Calculated properties

When MgAu₆Ge (P4/mmm) is calculated with r2SCAN, the resistivity times mean free path along worst axis is 13.1 ×10⁻¹⁶ Ω m².
We ran r²SCAN+rVV10 on Pb₂HgO₂Cl₂ (C2/m) (at 300 K) and found that its lattice thermal conductivity within one 100 nm grain (a) is 1.1 W/(m K), its lattice thermal conductivity within one 100 nm grain (b) is 1.0 W/(m K) and its lattice thermal conductivity within one 100 nm grain (c) is 0.70 W/(m K).
We ran r²SCAN+U+rVV10 on CoPdCl₄ (C2/c) and found that its formation energy is -0.80 eV per atom.
We ran r²SCAN shifted to the HSE06 gap on Na₃PdIn₂O₆ (C2/m) and found that its refractive index at 589 nm (nearly perpendicular to the ab plane) is 2.05, its refractive index at 589 nm (at 17° from b) is 2.24 and its refractive index at 589 nm (at 17° from a) is 2.31.
When HgAl₂Te₄ (I4̄) (at 300 K) is calculated with r²SCAN+rVV10, the median free path (heat carriers) is 82 nm, the median speed (heat carriers) is 1.6 km/s and the median lifetime (heat carriers) is 44 ps.
We ran r2SCAN on La₂Pt₃Zn₂ (Cmcm) and found that its absorption of a small sphere in water (400 to 700 nm) is 16 μm²/μm³ and its absorption of a small sphere in water (700 to 1350 nm) is 4.8 μm²/μm³.
We ran r²SCAN+rVV10 on KReH2Cl8 (P-1) and found that its electron mass (at 10° from [101]) is 3.2 m_e and its electron mass (at 25° from the normal to the bc plane) is 4.2 m_e.
We ran r2SCAN on a Cr₃Ge/AlGaAs₂(001) Schottky contact and found that its interface energy is 1.82 J/m².
When Ag2BiGeTe4 (I-42m) is calculated with r²SCAN+rVV10, the interband ε2 (0.5 eV) is 0.20, the interband ε2 (0.75 eV) is 5.9, the interband ε2 (1 eV) is 7.4, the interband ε2 (1.25 eV) is 6.4, the interband ε2 (1.5 eV) is 5.3 and the interband ε2 (2 eV) is 8.4.
When NiPtGa₂ (C2/m) is calculated with r2SCAN, the unscreened plasma energy of free electrons is 5.03 eV, the least unscreened plasma energy over polarisations is 4.75 eV, the lowest plasmon is 14.73 eV, the plasmonic quality −ε1/ε2 at 633 nm is 0.16, the sunlight absorbed by an opaque piece is 41 % and the daylight through a 10 nm film is 30 %.
When a neutral vacant cobalt site in YCo₂In (Pmma) (site 2e at 0.25 0 0.92, Co-rich) is calculated with r2SCAN, the unrelaxed formation energy is 1.28 eV and the change of net moment is 2.8 μB.
When VMnP (P6̄2m) is calculated with r2SCAN, the colour CIELAB (L*) is 80, the colour CIELAB (a*) is -1, the colour CIELAB (b*) is 6 and the colour CIELAB (C*) is 6.